First-principles data

We ran r2SCAN+D3(BJ) on an isolated sheet of Ni5SiSe2 (I4/mmm, no. 139) (2L) and found that its energy of cleavage is 0.7 J m-2.